compound & symmetry & functional & result \\
\hline
cubic BaMoO$_{3}$(100)/tetragonal Ba$_{2}$SnO$_{4}$(001) interface & - & r²SCAN+rVV10 & shortest interatomic distance across the interface 2.06 Å; dipole-induced potential shift at the interface 2.23 eV \\
Sr2As & Fm-3m & r²SCAN+rVV10 & cohesive energy of the solid 3.39 eV/atom; crystallographic density D$_{x}$ 4.11 g/cm^3 \\